Simulation summary

According to r2SCAN+U, F₆HfV (C2/m) has a valence-band separation Ev1 − Ev2 within the VBM spin channel of 0.00 eV. At the r2SCAN+rVV10 level, NRa (C2/m) shows a valence-band separation Ev1 − Ev2 within the VBM spin channel of 0.04 eV. According to r2SCAN+U, F₄MnZn (Pnc2) has a valence-band separation Ev1 − Ev2 within the VBM spin channel of 0.01 eV.